Calculated properties

Crystal	Symmetry	Theory	Remark	Result
CdMn<sub>6</sub>V<sub>3</sub>Zn<sub>2</sub>	Cmmm	DFT (r2SCAN)	doubtful	cell volume V (Z = 2) 353.4 Å³
GaS<sub>3</sub>Sb<sub>3</sub>Te<sub>3</sub>	Pm	rev-vdW-DF2	-	cell volume V 275.2 Å³; number of atoms in the cell 10; volume per atom 27.52 Å³
CoGe<sub>2</sub>Ir	P2<sub>1</sub>	DFT-PBEsol	-	cell volume V (8 atoms) 107.3 Å³; volume per atom 13.41 Å³
Ba<sub>2</sub>Fe<sub>2</sub>N<sub>3</sub>Na	C2/c	DFT (r2SCAN)	-	cell volume V 580.4 Å³; number of formula units Z 4
AuBaSi	P6<sub>3</sub>/mmc	DFT (r2SCAN)	-	cell volume V 163.3 Å³; number of atoms in the cell 6
CdHgSeTe	R3m	PBEsol+D3(BJ)	-	cell volume V (hexagonal axes) 363.6 Å³; number of atoms in the cell 12
MgB4O6(OH)2	P2	HSE06+D3	-	cell volume V (15 atoms) 113.8 Å³
GeSi<sub>3</sub>Sn<sub>2</sub>	Imm2	DFT-PBEsol	-	cell volume V (12 atoms) 298.2 Å³; volume per atom 24.85 Å³